Calculated properties

We ran HSE06 with spin–orbit coupling on electrons in RbSb2(PO4)(SO4)2 (space group P-1) and found that its highest power factor normalised by the relaxation time at 300 K is 6.9 ×10¹⁰ W/(m K² s), its highest power factor normalised by the relaxation time at 600 K is 13 ×10¹⁰ W/(m K² s) and its highest power factor normalised by the relaxation time at 900 K is 17 ×10¹⁰ W/(m K² s).
When n-type carriers in O6SnTi2 (space group P-31m) is calculated with r2SCAN with spin–orbit coupling, the highest power factor normalised by the relaxation time at 300 K is 7.7 ×10¹⁰ W/(m K² s), the highest power factor normalised by the relaxation time at 600 K is 21 ×10¹⁰ W/(m K² s) and the highest power factor normalised by the relaxation time at 900 K is 38 ×10¹⁰ W/(m K² s).
We ran HSE06 with spin–orbit coupling on p-type carriers in AsCaSbSrZn (space group Cmc21) and found that its maximum power factor per unit relaxation time (PF/τ) for Seebeck magnitudes ≥ 100 μV/K at 300 K is 2.6 ×10¹⁰ W/(m K² s).
When electrons in Ca4SnS5 (space group I4) is calculated with HSE06 with spin–orbit coupling, the highest power factor normalised by the relaxation time at 300 K is 59 ×10¹⁰ W/(m K² s), the highest power factor normalised by the relaxation time at 600 K is 100 ×10¹⁰ W/(m K² s) and the highest power factor normalised by the relaxation time at 900 K is 130 ×10¹⁰ W/(m K² s).
We ran r2SCAN with spin–orbit coupling on electrons in GaVO4 (space group I-4) and found that its highest power factor normalised by the relaxation time at 300 K is 5.4 ×10¹⁰ W/(m K² s), its highest power factor normalised by the relaxation time at 600 K is 12 ×10¹⁰ W/(m K² s) and its highest power factor normalised by the relaxation time at 900 K is 16 ×10¹⁰ W/(m K² s).
When p-type carriers in ClHoO4W (space group C2/m) is calculated with hybrid DFT (HSE06), the highest power factor normalised by the relaxation time at 300 K is 27 ×10¹⁰ W/(m K² s), the highest power factor normalised by the relaxation time at 600 K is 36 ×10¹⁰ W/(m K² s) and the highest power factor normalised by the relaxation time at 900 K is 42 ×10¹⁰ W/(m K² s).
We ran HSE06 with spin–orbit coupling on n-type carriers in Ca6O17P4Sr (space group R-3m) and found that its highest power factor normalised by the relaxation time at 300 K is 3.1 ×10¹⁰ W/(m K² s), its highest power factor normalised by the relaxation time at 600 K is 8.2 ×10¹⁰ W/(m K² s) and its highest power factor normalised by the relaxation time at 900 K is 14 ×10¹⁰ W/(m K² s).
We ran r2SCAN with spin–orbit coupling on n-type carriers in GaK2NaP2 (space group Ibam) and found that its highest power factor normalised by the relaxation time at 300 K is 22 ×10¹⁰ W/(m K² s), its highest power factor normalised by the relaxation time at 600 K is 48 ×10¹⁰ W/(m K² s) and its highest power factor normalised by the relaxation time at 900 K is 65 ×10¹⁰ W/(m K² s).
When n-type carriers in δ-O3U is calculated with r2SCAN with spin–orbit coupling (remark: The undoped crystal's own electrons and holes change the coefficient by 10 μV/K or more up to 10¹⁹ per cm³ at 900 K, and the second set's often at heavier doping and lower temperature too. Those values, of which some even have their sign reversed, hang on the gap, and on giving electrons and holes the same relaxation time. r2SCAN usually makes a gap too narrow. HSE06 gives these bands a gap of 2.39 eV), the highest power factor normalised by the relaxation time at 300 K is 6.2 ×10¹⁰ W/(m K² s), the highest power factor normalised by the relaxation time at 600 K is 16 ×10¹⁰ W/(m K² s) and the highest power factor normalised by the relaxation time at 900 K is 23 ×10¹⁰ W/(m K² s).
When p-type carriers in BaO8Si2U (space group Cmcm) is calculated with HSE06 with spin–orbit coupling (remark: The holes are so heavy that they may hop rather than move in bands, which the calculation assumes), the highest power factor normalised by the relaxation time at 300 K is 8.4 ×10¹⁰ W/(m K² s), the highest power factor normalised by the relaxation time at 600 K is 11 ×10¹⁰ W/(m K² s) and the highest power factor normalised by the relaxation time at 900 K is 11 ×10¹⁰ W/(m K² s).
We ran HSE06 with spin–orbit coupling on n-type carriers in CrVO4-type InO4P and found that its highest power factor normalised by the relaxation time at 300 K is 2.6 ×10¹⁰ W/(m K² s), its highest power factor normalised by the relaxation time at 600 K is 7.2 ×10¹⁰ W/(m K² s) and its highest power factor normalised by the relaxation time at 900 K is 13 ×10¹⁰ W/(m K² s).
When p-type carriers in MgMo3S4 (space group P-1) is calculated with r2SCAN with spin–orbit coupling (remark: The undoped crystal's own electrons and holes change the coefficient by 10 μV/K or more up to 10¹⁸ per cm³ at 900 K, and the second set's often at heavier doping and lower temperature too. Those values hang on the gap, and on giving electrons and holes the same relaxation time. r2SCAN usually makes a gap too narrow. HSE06 gives these bands a gap of 1.89 eV), the highest power factor normalised by the relaxation time at 300 K is 13 ×10¹⁰ W/(m K² s), the highest power factor normalised by the relaxation time at 600 K is 20 ×10¹⁰ W/(m K² s) and the highest power factor normalised by the relaxation time at 900 K is 22 ×10¹⁰ W/(m K² s).